Simulation summary

Calculations on hole transport in rhombohedral Bi2S3 (R-3c, rhombohedral) with HSE06 + SOC yield a peak thermoelectric power factor per relaxation time at 300 K of 5.1 ×10¹⁰ W/(m K² s), a peak thermoelectric power factor per relaxation time at 600 K of 12 ×10¹⁰ W/(m K² s) and a peak thermoelectric power factor per relaxation time at 900 K of 19 ×10¹⁰ W/(m K² s).

Calculations on amorphous B40Mo37W13N10 with r2SCAN (remark: a learned potential made the glass; this method failed its lab check) yield a thermal conductivity k at 300 K of 4.71 W/m-K, a κ_el(300 K) of 4.13 W/m-K and a vibrational thermal conductivity at 300 K of 0.58 W/m-K.

With r2SCAN with HSE06 band edges, we obtain for O vacancy in RbNa2BO3 (Pmmn) (site 4f at 0.54 0.25 0.66) (remark: further charges may be stable) a double donor level (+2/+1) above E_v of 1.74 eV, a double donor level (+2/+1) below E_c of 3.11 eV, a donor level (+1/0) above E_v of 2.73 eV and a donor level (+1/0) below E_c of 2.12 eV.

With r2SCAN, we obtain for MgSn(BO3)2 (R-3) an oxygen 2p occupation number per atom of 5.0 and a centre of gravity of the occupied O 2p states with respect to the top of the valence band of -2.69 eV.

Calculations on Fm-3m SrF2(110) on Pbam PbZrO3(001) with r2SCAN+rVV10 with HSE06 band edges yield a hole barrier from the film into the substrate of -4.18 eV and an electron barrier from the substrate into the film of 1.36 eV.

Calculations on Dion–Jacobson Nb2BiCsO7 with r2SCAN (remark: signs depend on the cell's orientation) yield a 33 component of the linear electro-optic tensor r of 16.4 pm/V, a 42 component of the linear electro-optic tensor r of 3.50 pm/V, a 23 component of the linear electro-optic tensor r of 3.35 pm/V, a 51 component of the linear electro-optic tensor r of -0.61 pm/V and a 13 component of the linear electro-optic tensor r of 0.27 pm/V.

With r2SCAN, we obtain for monoclinic TlNaRb2F6 (C2/m, monoclinic) a mean Rb Bader volume of 25.5 Å^3, a mean Na Bader volume of 7.6 Å^3, a mean Tl Bader volume of 14.4 Å^3 and a mean F Bader volume of 16.2 Å^3.

Calculations on triclinic AgMo4 (P-1, triclinic) with r2SCAN yield a volume of 16.0 A^3/atom.

Calculations on tetragonal In2Pt9Zr (P4/mmm, tetragonal) with r2SCAN yield an Im ε_inter at ħω = 3 eV of 16 and an Im ε_inter at ħω = 5 eV of 8.1.

Calculations on trigonal VYKCl6 (P-31c, trigonal) with r2SCAN+U+rVV10 yield an electron effective mass m* of 5.70 m_0.

With MACE-MPA-0+D3(BJ) (machine-learned potential), we obtain for rhombohedral Sn3SSe5 (R3, rhombohedral) (remark: without LO-TO splitting) a top zone-centre optical mode of 270 cm⁻¹.

Calculations on a Vac_Mg center in trigonal ordered MgTe0.5Se0.5 (P3m1, trigonal) (Wyck. 1a, frac. coords. 0 0 0) with r2SCAN+rVV10 with HSE06 band edges yield a ZPL energy for electron capture by the -1 charge state of 1.26 eV, a Franck-Condon shift d_FC for capture of an electron by a center of charge -1 of 0.44 eV, an average phonon energy for electron capture in charge state -1 of 27 meV, a lower-bound estimate of the Huang–Rhys parameter S for electron trapping in charge state -1 of 16.1, a classical barrier for electron capture by multiphonon emission at a center of charge -1 of 0.39 eV and a peak photon energy emitted if electron capture by the -1 charge state is radiative of 0.82 eV.